DFT results

La4 N3 O1 [Cmmm, orthorhombic] | r²SCAN | cell volume V 291.0 Å³ | number of atoms in the cell 16
Mg2 Se5 Te1 Zn4 [Cm, monoclinic] | MACE-MPA-0 (machine-learned potential) | unit-cell volume (24 atoms) 621.9 Å³ | volume per atom 25.91 Å³
Ag2Al intermetallic [C2/c, monoclinic] | r²SCAN | unit cell volume 197.5 Å³ | number of formula units Z 4 | volume per atom 16.46 Å³
Al2 As3 In3 Sb2 [Imm2, orthorhombic] | PET-MAD-S 1.6+D3(BJ) (machine-learned potential) | cell volume V 563.8 Å³ | number of formula units Z 2 | volume per atom 28.19 Å³
C4H8CuN2O4 [P21/c, monoclinic] | r2SCAN+D3(BJ) | volume of the unit cell (Z = 4) 612.8 Å³
Mo2IrNi intermetallic [Pmmm, orthorhombic] | r2SCAN+rVV10 | volume of the conventional unit cell (4 atoms) 55.57 Å³ | volume per atom 13.89 Å³
Ge3 O8 Zn2 [Pmn21, orthorhombic] | r²SCAN | cell volume (Z = 2) 259.5 Å³
Ca3Ta2Si (calcium tantalum silicide) [P4/nmm, tetragonal] | r²SCAN | unit cell volume (Z = 2) 320.3 Å³